[DFT-r2SCAN] Zr₉SnO₂₀ (space group C2/m, monoclinic): volume of the conventional unit cell (Z = 2) = 768.0 Å³
[DFT-PBEsol] AuAg3 (space group Pmm2): volume of the conventional unit cell (Z = 1) = 66.90 Å³, volume per atom = 16.72 Å³
[DFT-HSE06] Li₃Ca₂SbO₆ (space group Fddd, orthorhombic): volume of the conventional unit cell = 1124 Å³, number of atoms in the cell = 96
[r2SCAN+rVV10] WO2Cl2 (space group Fmm2): volume of the conventional unit cell (Z = 4) = 412.4 Å³
[MACE-MPA-0 (machine-learned potential)] Zr₃Ti₃SiAs₂ (space group P-62m, hexagonal): volume of the conventional unit cell (9 atoms) = 157.7 Å³
[SCAN] InGa₂Al₃P₆ (space group Cm, monoclinic): volume of the conventional unit cell = 507.7 Å³, number of formula units Z = 2
[PBE+D3(BJ)] Zr₂VSnSe₈ (space group P-3m1, trigonal): volume of the conventional unit cell = 279.4 Å³, number of atoms in the cell = 12
[DFT-PBEsol] MgAg₂ (space group Immm, orthorhombic): volume of the conventional unit cell = 103.5 Å³, number of formula units Z = 2, volume per atom = 17.24 Å³
[DFT-r2SCAN] CsK₃Zn₂Sn₂ (space group Pm, monoclinic): volume of the conventional unit cell = 301.6 Å³, number of formula units Z = 1
[DFT-r2SCAN] YNiCu₃ (space group Cmcm, orthorhombic): volume of the conventional unit cell (20 atoms) = 296.0 Å³
[AM05] RbMg₄Sb₃ (space group P4/mmm, tetragonal): volume of the conventional unit cell = 248.9 Å³, number of formula units Z = 1
[DFT-PBEsol] B2 NiAl (space group Pm-3m, cubic): volume of the conventional unit cell (Z = 1) = 23.44 Å³
[DFT-r2SCAN] TaRh (space group P4/nmm): volume of the conventional unit cell (Z = 2) = 64.30 Å³
[rev-vdW-DF2] TiS₃ (space group P2₁/m, monoclinic): volume of the conventional unit cell = 148.4 Å³, number of atoms in the cell = 8
[DFT-r2SCAN] CdBe₂Se₃ (space group Fdd2, orthorhombic): volume of the conventional unit cell (96 atoms) = 1968 Å³
[DFT-PBEsol] Hf₂ZrO (space group Cc, monoclinic): volume of the conventional unit cell (Z = 4) = 271.9 Å³, volume per atom = 16.99 Å³
[vdW-DF2] TiTaWPt (space group P4mm): volume of the conventional unit cell = 70.22 Å³, number of atoms in the cell = 4
[MACE-MPA-0 (machine-learned potential)] Be₂MnCo (space group Fm-3m, cubic): volume of the conventional unit cell = 150.2 Å³, number of atoms in the cell = 16, volume per atom = 9.390 Å³
[r2SCAN+U] BaMgVF6 (space group P2/m): volume of the conventional unit cell (Z = 2) = 243.4 Å³
[DFT-PBEsol] orthorhombic Pt₃Si: volume of the conventional unit cell (Z = 4) = 233.6 Å³
[DFT-PBEsol] SrCa₂Ni₃Si₆ (space group C2/m, monoclinic): volume of the conventional unit cell (Z = 2) = 421.0 Å³, volume per atom = 17.54 Å³
[DFT-HSE06] Ruddlesden-Popper Sr2SnO4 (space group I4/mmm): volume of the conventional unit cell = 207.9 Å³, number of atoms in the cell = 14
[r2SCAN+rVV10] HgIn₂Se₃ (space group C2/m, monoclinic): volume of the conventional unit cell = 749.3 Å³, number of atoms in the cell = 24
[DFT-r2SCAN] BeZn₃Se₄ (space group R3m, rhombohedral): volume of the conventional unit cell (hexagonal axes) = 513.4 Å³, number of atoms in the cell = 24, volume per atom = 21.39 Å³